Computed values

[MN15] CrGaF6 in P-3 (remark: doubtful: it includes the strain energy of another functional's geometry): energy relative to the ordered R-3 structure = -0.370 meV atom⁻¹